| crystal | method | orbital moment of the most magnetic element [μB] |
|---|---|---|
| Co2CrGe Heusler alloy | DFT-LDA | -0.002 |